Within r2SCAN+rVV10, Cs5AgSb2 (space group R-3m, rhombohedral) is found to have a mean electron effective mass of 0.55 electron masses. Within r2SCAN+rVV10, C14H15N5O (space group P-1) is found to have a mean electron effective mass of 17.00 electron masses. Ba6Sb3As (space group P21/c) was studied in r2SCAN+rVV10, where its mean electron effective mass equals 0.32 electron masses. ordered AgBa0.5Sr0.5Sb (space group P-4m2, tetragonal) was studied in SCAN, where its mean electron effective mass equals 0.08 electron masses. Within r2SCAN+rVV10, SbTeAt (space group C2/m) is found to have a mean electron effective mass of 0.23 electron masses. EuHgSnS4 (space group Ama2) was studied in r2SCAN+rVV10, where its mean electron effective mass equals 0.50 electron masses. Within r2SCAN, LaMgReO6 (space group P312, trigonal) is found to have a mean electron effective mass of 1.40 electron masses. Within r2SCAN+rVV10, Na2BiGaBr6 (space group R3) is found to have a mean electron effective mass of 1.00 electron masses.